{"compound": "ordered Hf₀.₅Ti₀.₅N", "space_group": "P4/mmm", "method": "revPBE", "remark": "doubtful: it includes the strain energy of another functional's geometry", "energy of mixing from TiN and HfN in the Fm-3m structure [meV/atom]": 22.21}